Calculated properties

1. BaCu$_{2}$S$_{4}$Si (I222), electron carriers: HSE06 + spin-orbit coupling thermoelectric power (TEP) at 900 K with doping of 1e+18 per cubic centimetre -549 uV/K, thermoelectric power (TEP) at 900 K with doping of 1e+19 per cubic centimetre -353 uV/K, thermoelectric power (TEP) at 900 K with doping of 1e+20 per cubic centimetre -178 uV/K, thermoelectric power (TEP) at 900 K with doping of 1e+21 per cubic centimetre -76 uV/K